Simulation summary

Within the Wannier-Mott model (on r²SCAN's masses and permittivity), hexagonal As1 Na1 Te3 Zn4 [P6$_3$mc, No. 186] is found to have a radius of the exciton by the Wannier-Mott model of 54.5 Å and a binding energy of the exciton by the Wannier-Mott model of 0.016 eV.
CsHgBr3 [P3121] was studied in the Wannier-Mott model (on r²SCAN's masses and permittivity), where its radius of the exciton by the Wannier-Mott model equals 4.3 Å and its binding energy of the exciton by the Wannier-Mott model equals 0.415 eV.
Within the Wannier-Mott model (on r²SCAN's masses and permittivity), orthorhombic Cl1 N1 Zn2 [Ima2, No. 46] is found to have a radius of the exciton by the Wannier-Mott model of 11.9 Å and a binding energy of the exciton by the Wannier-Mott model of 0.138 eV.
Cu2Ga2Se3S [Pm] was studied in the Wannier-Mott model (on r²SCAN's masses and permittivity), where its radius of the exciton by the Wannier-Mott model equals 58.1 Å and its binding energy of the exciton by the Wannier-Mott model equals 0.014 eV.
Within the Wannier-Mott model (on r²SCAN's masses and permittivity), RbBaInAs2 [Ima2] is found to have a radius of the exciton by the Wannier-Mott model of 26.5 Å and a binding energy of the exciton by the Wannier-Mott model of 0.037 eV.
Within the Wannier-Mott model (on r²SCAN's masses and permittivity), tetragonal Al1 Li1 Po2 [P-4m2, No. 115] is found to have a radius of the exciton by the Wannier-Mott model of 44.8 Å and a binding energy of the exciton by the Wannier-Mott model of 0.023 eV.
Within the Wannier-Mott model (on r²SCAN's masses and permittivity), L-Mg$_2$NF is found to have a radius of the exciton by the Wannier-Mott model of 7.0 Å and a binding energy of the exciton by the Wannier-Mott model of 0.299 eV.